Computed values

1. tetragonal Rh4CuAl3 (P4/mmm, no. 123): DFT-r2SCAN conventional cell volume (8 atoms) 104.6 Å³
2. zinc-blende BP: PBEsol+D3(BJ) unit-cell volume (8 atoms) 90.45 Å³, volume per atom 11.31 Å³